According to r2SCAN, Th6Mn23-type Y6Fe23 has an interband ε2 (3 eV) of 16 and an interband ε2 (5 eV) of 6.2.